Computed values

We ran HSE06 hybrid DFT on Sr on Hf's site next to W on Hf's site in monoclinic HfO2 (P21/c) (remark: the host may rearrange around Sr_Hf–W_Hf(+2); the host may rearrange around Sr_Hf(+2)) and found that its binding energy (positive if they attract) (Fermi level at the host's own trapped hole's level) is -0.33 eV.